compound  space group  theory  energy separation between the two highest valence bands [eV]
C₂HK₅N₄  P4/ncc  r2SCAN+rVV10  0.00